Computed values

## K3AuI (P21/m)
r²SCAN+rVV10 results
imaginary dielectric function ε$_{2}$ (interband only) at 0.5 eV: 13
imaginary dielectric function ε$_{2}$ (interband only) at 0.75 eV: 11
imaginary dielectric function ε$_{2}$ (interband only) at 1 eV: 4.0
imaginary dielectric function ε$_{2}$ (interband only) at 1.25 eV: 4.0
imaginary dielectric function ε$_{2}$ (interband only) at 1.5 eV: 1.8
imaginary dielectric function ε$_{2}$ (interband only) at 2 eV: 3.7

## Ca$_{2}$Pt$_{4}$InGa$_{3}$ (P$\bar{4}$m2)
r²SCAN results
formation energy: -0.91 eV/atom

## BaAg2SiS3Se (Cm)
r²SCAN results
average high-frequency dielectric constant: 5.874
zero-frequency electronic refractive index (directional average): 2.424

## Hf$_{2}$ZrPt$_{4}$Sb$_{4}$ (I$\bar{4}$2m), Se dopant on a Sb site (SeSb), site 4c at 0 0.5 0
r²SCAN with HSE06 band edges results
remark: further charges may be stable
(+/0) level relative to the valence band maximum: 1.19 eV
(+/0) level's depth below the conduction band minimum: 0.28 eV